Task: estimate the r²SCAN+rVV10 result for triclinic CsSn15Te15I (space group P1).
Answer: volume of the unit cell 1068 Å³ and number of atoms in the cell 32

Task: estimate the PBEsol result for hexagonal Zr2P (space group P-62m).
Answer: unit cell volume (9 atoms) 162.7 Å³

Task: estimate the PET-OMat-S+D3(BJ) (machine-learned potential) result for LiAlTe2 (space group I-42d).
Answer: cell volume (Z = 4) 462.2 Å³ and volume per atom 28.88 Å³

Q: What does vdW-DF give for monoclinic ordered Al2S1.5Se1.5 (space group P2/m)?
A: The volume of the unit cell (10 atoms) is 221.2 Å³.

Q: What does PBE give for monoclinic CrFeSb8 (space group C2/c)?
A: The unit cell volume (40 atoms) is 1082 Å³.

Task: estimate the r2SCAN result for hexagonal Sc3BeB5 (space group P-62m).
Answer: unit cell volume (9 atoms) 95.49 Å³

Q: What does r2SCAN give for orthorhombic V5Re6Si (space group Cmmm)?
A: The volume of the unit cell (24 atoms) is 328.5 Å³.

Task: estimate the r²SCAN+D4 result for tetragonal CdMoTeO6 (space group P-421m).
Answer: unit-cell volume 252.0 Å³ and number of formula units Z 2

Q: What does SevenNet-0 (machine-learned potential) give for K2BaIrO4 (space group I-4m2)?
A: The volume of the conventional unit cell (16 atoms) is 299.7 Å³.

Q: What does PBE give for orthorhombic Pb3VN3 (space group Cmcm)?
A: The volume of the conventional unit cell (28 atoms) is 535.8 Å³.

Task: estimate the PBEsol result for monoclinic CdSnSi2O7 (space group C2).
Answer: volume of the unit cell 264.5 Å³ and number of atoms in the cell 22

Q: What does r2SCAN give for YCu2Lu (space group Fm-3m)?
A: The unit cell volume (16 atoms) is 318.5 Å³.

Task: estimate the PBEsol result for orthorhombic Ag2Cu2Al5In3 (space group Fmm2).
Answer: conventional cell volume 903.3 Å³ and number of atoms in the cell 48

Task: estimate the r²SCAN+rVV10 result for orthorhombic Ba2Ag2BeS4 (space group Fddd).
Answer: cell volume V (Z = 8) 1649 Å³ and volume per atom 22.90 Å³

Task: estimate the PBE result for C15 YIr2 (space group Fd-3m).
Answer: volume of the unit cell 435.0 Å³ and number of atoms in the cell 24

Task: estimate the MACE-MPA-0 (machine-learned potential) result for monoclinic Ti3Nb2Mo2 (space group C2/m).
Answer: volume of the conventional unit cell (14 atoms) 237.2 Å³

Q: What does HSEsol give for orthorhombic Gd3Pb7 (space group Cmmm)?
A: The unit cell volume (Z = 2) is 554.0 Å³.

Task: estimate the r2SCAN result for La3MgNi8 (space group R3m).
Answer: unit cell volume (hexagonal axes, 36 atoms) 556.6 Å³

Task: estimate the SevenNet-0 (machine-learned potential) result for Ca2Ag3La (space group P4/mmm).
Answer: unit-cell volume 159.7 Å³ and number of formula units Z 1

Task: estimate the r2SCAN result for LiSc4Se5 (space group I4/m).
Answer: unit cell volume 404.2 Å³ and number of formula units Z 2

Task: estimate the r2SCAN result for monoclinic Zn9Ga4Te11 (space group Cm).
Answer: conventional cell volume (Z = 2) 1371 Å³

Q: What does r2SCAN give for tetragonal SnP (space group P4/mmm)?
A: The unit-cell volume (4 atoms) is 92.04 Å³.

Q: What does optB88-vdW give for KGaGeSeS3 (space group P1)?
A: The unit cell volume (Z = 1) is 187.5 Å³ and the volume per atom is 26.79 Å³.

Task: estimate the r2SCAN result for cubic Ba4Fe3TiO12 (space group Im-3).
Answer: cell volume V 500.4 Å³ and number of formula units Z 2